Simulation summary

Al3BS6 in P63; r2SCAN; mean linear thermal expansion at 300 K in the full quasi-harmonic approximation by r2SCAN 6.2 10⁻⁶/K; share of the positive part of the expansion at 300 K that modes with a negative Grüneisen parameter cancel, by r2SCAN 3 %